{"formula": "orthorhombic ordered Ga0.5Al0.5As", "sg": "No. 33", "xc": "HSE06", "unit-cell volume (16 atoms) [Å³]": 367.2}
{"formula": "orthorhombic magnesium metastannate", "sg": "No. 74", "xc": "r²SCAN", "unit-cell volume (Z = 4) [Å³]": 226.9, "volume per atom [Å³]": 11.35}
{"formula": "tetragonal GdPt3Ge (gadolinium platinum germanide)", "sg": "No. 99", "xc": "HSE06", "unit-cell volume [Å³]": 93.62, "number of atoms in the cell": 5, "volume per atom [Å³]": 18.72}
{"formula": "cubic Na3AsSe4", "sg": "No. 217", "xc": "LDA", "unit-cell volume (16 atoms) [Å³]": 366.3}
{"formula": "orthorhombic intermetallic Y2Au2Ga", "sg": "No. 65", "xc": "r2SCAN+rVV10", "unit-cell volume (10 atoms) [Å³]": 218.7}
{"formula": "wurtzite indium antimonide", "xc": "SevenNet-l3i5 (machine-learned potential)", "unit-cell volume [Å³]": 146.3, "number of atoms in the cell": 4, "volume per atom [Å³]": 36.58}
{"formula": "monoclinic K4Cu3O2(BO3)", "sg": "No. 11", "xc": "r2SCAN+U", "unit-cell volume [Å³]": 1416, "number of atoms in the cell": 78}
{"formula": "MnCuGe", "sg": "P-62m", "xc": "r²SCAN", "unit-cell volume [Å³]": 130.8, "number of formula units Z": 3}
{"formula": "monoclinic Ca2FeIrO6 (calcium iron iridium oxide)", "sg": "No. 12", "xc": "r²SCAN", "unit-cell volume [Å³]": 227.6, "number of atoms in the cell": 20}
{"formula": "trigonal ordered Sn0.375Ge0.375Si0.25", "sg": "No. 156", "xc": "PBEsol", "unit-cell volume [Å³]": 209.2, "number of atoms in the cell": 8}
{"formula": "monoclinic Ag2Au3Sc5O10 (silver gold scandium oxide)", "sg": "No. 12", "xc": "r²SCAN", "unit-cell volume (40 atoms) [Å³]": 551.6, "volume per atom [Å³]": 13.79}
{"formula": "Ta2Co9Ni", "sg": "P4/mmm", "xc": "r²SCAN", "unit-cell volume (12 atoms) [Å³]": 138.8, "volume per atom [Å³]": 11.56}
{"formula": "rhombohedral Li4MgHg2Ge (lithium magnesium mercury germanide)", "sg": "No. 160", "xc": "PBEsol", "unit-cell volume (hexagonal axes, 24 atoms) [Å³]": 411.3}
{"formula": "monoclinic Cu4Ag2PdIn3Sn2", "sg": "No. 6", "xc": "r²SCAN", "unit-cell volume [Å³]": 466.7, "number of formula units Z": 2}
{"formula": "trigonal cadmium sulphide", "sg": "No. 154", "xc": "rev-vdW-DF2", "unit-cell volume [Å³]": 130.3, "number of formula units Z": 3, "volume per atom [Å³]": 21.72}
{"formula": "La4Ni2Zn2BC", "sg": "I4/mmm", "xc": "TM", "unit-cell volume (Z = 2) [Å³]": 424.5}
{"formula": "trigonal MoSiGe", "sg": "No. 153", "xc": "rSCAN", "unit-cell volume (9 atoms) [Å³]": 127.5, "volume per atom [Å³]": 14.17}
{"formula": "tetragonal intermetallic MgYSn2", "sg": "No. 139", "xc": "r²SCAN", "unit-cell volume [Å³]": 196.2, "number of atoms in the cell": 8, "volume per atom [Å³]": 24.53}
{"formula": "B2 YCd", "sg": "Pm-3m", "xc": "r²SCAN", "unit-cell volume [Å³]": 52.20, "number of atoms in the cell": 2}
{"formula": "monoclinic LiNpTi2O8 (lithium neptunium titanium oxide)", "sg": "No. 12", "xc": "r²SCAN", "unit-cell volume [Å³]": 276.5, "number of atoms in the cell": 24}
{"formula": "monoclinic intermetallic TiNiPt3", "sg": "No. 8", "xc": "SevenNet-l3i5 (machine-learned potential)", "unit-cell volume [Å³]": 146.5, "number of formula units Z": 2}
{"formula": "Mg4Sn3GeAs8", "sg": "P1", "xc": "PET-OMat-S (machine-learned potential)", "unit-cell volume (16 atoms) [Å³]": 446.2}
{"formula": "InAlSb2", "sg": "R3m", "xc": "PET-MAD-S 1.6+D3(BJ) (machine-learned potential)", "unit-cell volume (hexagonal axes, 12 atoms) [Å³]": 379.4, "volume per atom [Å³]": 31.61}
{"formula": "cubic manganese orthosilicate", "sg": "No. 227", "xc": "PBEsol", "remark": "not the ground state", "unit-cell volume (Z = 8) [Å³]": 579.8}